HSE06 hybrid DFT predicts that LiTl3Cr2Cl9 (P-3m1) has a sizes of the largest moments within atomic spheres (Cr) of 3.13 μB.
HSE06 hybrid DFT predicts that K3CrBr6 (P2_1/c, monoclinic) has a sizes of the largest moments within atomic spheres (Cr) of 2.93 μB.
HSE06 hybrid DFT gives AgWCl6 (P-1) a sizes of the largest moments within atomic spheres (W) of 0.60 μB.
HSE06 hybrid DFT predicts that NiMnV4O12 (C2) has a sizes of the largest moments within atomic spheres (Mn) of 4.12 μB and a sizes of the largest moments within atomic spheres (Ni) of 1.72 μB.